composition & method & Sommerfeld coefficient [×10⁻⁴ k_B/K per atom] \\
\hline
Cd85.7Yb14.3 (1/1 approximant) & experiment & 9.1 \\
Mg44.1Zn41.0Al14.9 (icosahedral quasicrystal) & experiment & 0.87 \\
Al64.5Cu20Ru15Si0.5 (icosahedral quasicrystal, Mackay-type) & experiment & 0.32 \\
(Mo0.6Ru0.4)80P20 (amorphous, metallic glass) & experiment & 4.9 \\